DFT results

According to r2SCAN, BaGeSi3O9 (space group P-6c2) has a unit cell volume of 360.9 Å³, a number of formula units Z of 2 and a volume per atom of 12.89 Å³.